1. Au2Cu3InSn6 in P-3m1, (10-10) surface, 11.2 Å film: r²SCAN+SOC work function φ 4.3 eV
2. Ca2Pd2Sb(101) slab in C2/c, top layer Pd, then Ca: r²SCAN work function φ 3.6 eV
3. CaIrSn in P4/nmm, (100) surface, 11.0 Å film: DFT-LDA work function φ 3.2 eV
4. ThCr2Si2-type PrCo2P2(001) slab, top layer a half-occupied layer of Pr, then P: r²SCAN work function φ 2.0 eV
5. Ta2N in P-31m, (10-10) surface: r²SCAN+rVV10 work function φ 3.5 eV
6. Hf2TaSe6, sheet: r²SCAN+SOC work function φ 4.9 eV
7. ErTiGe(101) slab in P4/nmm, top layer Er, then Er: r²SCAN work function φ 3.2 eV
8. Ag3Sb(010) slab in Pmmn, top layer 2 Ag, then AgSb: r²SCAN work function φ 4.0 eV
9. PtCu3Be4(213) slab in I4/mmm: r²SCAN work function φ 4.6 eV
10. MnAuZn2 in I-4m2, (100) surface, 6.0 Å film: GGA-PBEsol work function φ 4.4 eV
11. TaNb2Ir(001) slab in P42/mmc, top layer a half-occupied layer of Ta, then Nb2Ir: r²SCAN work function φ 4.2 eV
12. fcc Sr(110) slab: r²SCAN work function φ 2.6 eV; vs experimental value: Sr (Fm-3m): work function 2.74 eV (approximate, photoelectric threshold)
13. hcp Ca(0001) slab, 19.2 Å slab: r²SCAN work function φ 3.1 eV; vs experimental value: Ca (Fm-3m): work function 2.76 eV (thermionic)
14. Ba2PdPb(101) slab in P21/m: GGA-PBEsol work function φ 2.5 eV
15. HfRhPdSn in F-43m, (110) surface, 9.2 Å film: DFT-LDA work function φ 4.2 eV
16. Rh6Al2B(111) slab in Fm-3m, 4.5 Å slab: GGA-PBEsol work function φ 5.1 eV